compound; symmetry; functional; result
Dy3SbO3; C2/m; r2SCAN meta-GGA; "hole polaron coupling constant (Froehlich alpha) 1.44; polaron binding energy for holes 63 meV; effective LO phonon energy ħω_LO 41 meV"
KLi4NbO5; P-1, no. 2; r2SCAN meta-GGA; "hole polaron coupling constant (Froehlich alpha) 7.55; effective LO phonon energy ħω_LO 67 meV"
Cu4ZrTe4; I-42m; r2SCAN+rVV10 and r2SCAN; "hole polaron coupling constant (Froehlich alpha) 0.119; polaron binding energy for holes 2.9 meV; hole effective mass including the polaron correction 0.81 m_e; effective LO phonon energy ħω_LO 24 meV"
KLaP4O12; P21, no. 4; r2SCAN meta-GGA; "hole polaron coupling constant (Froehlich alpha) 9.19; effective LO phonon energy ħω_LO 56 meV"
Ca3MgTe4; Cmmm; r2SCAN+rVV10 and r2SCAN; "hole polaron coupling constant (Froehlich alpha) 1.38; polaron binding energy for holes 39 meV; hole effective mass including the polaron correction 0.64 m_e; effective LO phonon energy ħω_LO 28 meV"